DFT results

* Ca₂MgZn₂ (Immm): r2SCAN conventional cell volume 249.6 Å³, number of formula units Z 2, volume per atom 24.96 Å³
* CaNaSiTl (F4̄3m): PBEsol volume of the conventional unit cell (16 atoms) 384.0 Å³, volume per atom 24.00 Å³
* BiMnSi₂ (P2/m): r2SCAN+rVV10 volume of the unit cell 1378 Å³, number of formula units Z 20
* Al₂CaS₄ (R3̄m): rev-vdW-DF2 conventional cell volume (hexagonal axes, Z = 3) 467.2 Å³
* AlMoN₂ (I4₁/amd): PET-OMat-S (machine-learned potential) unit-cell volume (16 atoms) 150.5 Å³
* Al₂GaNP₂ (Imm2): PET-OMAD-S+D3(BJ) (machine-learned potential) volume of the unit cell (Z = 2) 195.8 Å³
* GeTe (P63mc): optB88-vdW unit-cell volume 144.9 Å³, number of formula units Z 2
* Mo₂NiRh (Pmmm): r2SCAN cell volume (4 atoms) 55.15 Å³, volume per atom 13.79 Å³